Calculated properties

Within r2SCAN meta-GGA, Pt1 S6 Ta2 (C2/m) is found to have a volume of the conventional unit cell (Z = 2) of 393.7 Å³ and a volume per atom of 21.87 Å³. Cd1 Ge1 P2 Rb1 (P-1) was studied in r2SCAN+rVV10, where its volume of the conventional unit cell equals 511.6 Å³ and its number of formula units Z equals 4. Within r2SCAN meta-GGA, SnGeSi2O8 (Pm) is found to have a volume of the conventional unit cell of 110.5 Å³, a number of formula units Z of 1 and a volume per atom of 9.207 Å³. Within DFT-LDA, Cu (copper) is found to have a volume of the conventional unit cell (4 atoms) of 43.59 Å³ and a volume per atom of 10.90 Å³. Ba1 Pt4 Si12 (Im-3) was studied in r2SCAN meta-GGA, where its volume of the conventional unit cell (34 atoms) equals 599.4 Å³ and its volume per atom equals 17.63 Å³. NbO2 (C2/m) was studied in r2SCAN meta-GGA, where its volume of the conventional unit cell (24 atoms) equals 316.0 Å³. Pd12Sn3Sb (Pmm2) was studied in PET-OMat-S (machine-learned potential), where its volume of the conventional unit cell equals 263.5 Å³ and its number of formula units Z equals 1. Cl8 S10 Sn7 Te3 (P1) was studied in r2SCAN+rVV10, where its volume of the conventional unit cell (56 atoms) equals 1599 Å³.